Simulation summary

At the r2SCAN level, YNaS₂ (space group P2/m) shows an average distance between Na and its 5 nearest neighbours of 2.924 Å.